Calculated properties

HSE06 run on brucite MDH (No. 164) finished: calculated smallest direct gap = 6.45 eV
r²SCAN+U run on Mg2NbMoO6 (R3) finished: calculated smallest direct gap = 2.52 eV
HSE06 run on sulvanite copper tantalum telluride finished: calculated smallest direct gap = 2.32 eV, calculated band gap in the presence of spin-orbit coupling = 1.74 eV, ρ_calc = 6.69 g/cc, energy relative to competing phases = -100 meV per atom
HSE06 run on PuK3F6 (No. 14) finished: calculated smallest direct gap = 3.69 eV